Calculated properties

r2SCAN+rVV10 with HSE06 band edges gives O_Sb in CsK₂Sb [Fm-3m] (at the defect's most favorable μ limit) a formation energy with Fermi level in mid gap of 1.72 eV.
r2SCAN+U predicts that SrZnCoF₆ [P-31c] has a rms displacement at 298 K (Sr, c) of 0.085 Å, a rms displacement at 298 K (Sr, perpendicular to c) of 0.105 Å, a rms displacement at 298 K (Zn, c) of 0.112 Å, a rms displacement at 298 K (Zn, perpendicular to c) of 0.092 Å, a rms displacement at 298 K (Co, c) of 0.113 Å and a rms displacement at 298 K (Co, perpendicular to c) of 0.089 Å.
r2SCAN+rVV10 gives Ir3Pt2P2 [C2/c] a volume of 14.5 Å³/atom.
r2SCAN+D3(BJ) gives 3R-MoS₂ [R3m] (+3% strain along the [11-20] axis, no transverse cell relaxation) a lowest optical phonon at the zone centre (negative if imaginary) of 281.6 cm⁻¹.
hybrid DFT (HSE06) predicts that V_O in La₀.₁₈₁₈Si₀.₁₈₁₈O₀.₆₃₆₄ glass (remark: this method failed its lab check; a learned potential made the glass) has a standard deviation over sites of the transition level above valence band (+2/+1) of 0.39 eV, a standard deviation over sites of the transition level above valence band (+1/0) of 0.63 eV, a standard deviation over sites of the transition level above valence band (0/-1) of 0.29 eV, a standard deviation over sites of the transition level above valence band (-1/-2) of 0.37 eV, a standard deviation over sites of the transition level above valence band (+2/0) of 0.45 eV and a standard deviation over sites of the transition level above valence band (0/-2) of 0.20 eV.
r2SCAN+rVV10 gives CaLaBiO [P4/nmm] a field gradient Vzz (O) of -1.51 ×10²¹ V/m², a field gradient's asymmetry (O) of 0.00, a quadrupole coupling size (O) of 0.933 MHz and a highest NQR line (O) of 0.280 MHz.
DFT (PBEsol) gives NiRhPdGa [F-43m] (+2% biaxial strain in (001), no Poisson relaxation) a density of states within about 0.2 eV of the Fermi level of 1.169 states/eV per atom, a mean Fermi velocity of 1.655 10⁵ m/s, a spin polarisation near the Fermi level of -65.99 %, a largest spin moment on one atom of 0.586 μB, a magnetocrystalline anisotropy (positive for an easy axis) of -0.005 meV/atom and a magnetocrystalline anisotropy per volume (positive for an easy axis) of -0.060 MJ/m³.
DFT (r2SCAN) gives the (231) surface of FePd4 [I4/m] a work function of 4.71 eV.
Experimentally, AgAlSe2 (chalcopyrite, I-42d) has a refractive index of 2.47. r2SCAN and r2SCAN+rVV10 gives AgAlSe₂ [P4₂/m] an electronic permittivity of 4.68, an ionic permittivity of 1.80, a refractive index of 2.16, a birefringence of 0.151, a reflectance below the gap of 0.135 and an electronic polarisability of 14.8 Å³ per formula unit.
r2SCAN with HSE06 band edges gives Li_Ca in CaTa₂O(P₄O₁₃)(P₂O₇) [C2/m] (remark: further charges may be stable) a unpaired electrons (charge 0) of 1 and a unpaired electrons (charge -1) of 0.00.
DFT (PBEsol) gives Y₂RhPd [Fm-3m] an electron-phonon coupling constant λ of 0.224 and an electrons' mean free path at 300 K of 13.71 nm.
r2SCAN+rVV10 gives GaCrSe₃ [Cmc2₁] a rms displacement at 298 K (Ga, a) of 0.094 Å, a rms displacement at 298 K (Ga, b) of 0.118 Å, a rms displacement at 298 K (Ga, c) of 0.089 Å, a rms displacement at 298 K (Cr, a) of 0.082 Å, a rms displacement at 298 K (Cr, b) of 0.092 Å and a rms displacement at 298 K (Cr, c) of 0.083 Å.